First-principles data

* SrSmFeO4 (I4mm, tetragonal): HSE06 with independent particles Abbe number on HSE06's bands 25.3, electronic permittivity by independent particles on HSE06's bands 4.18, absorption coefficient at 193 nm on HSE06's bands 50.96 per μm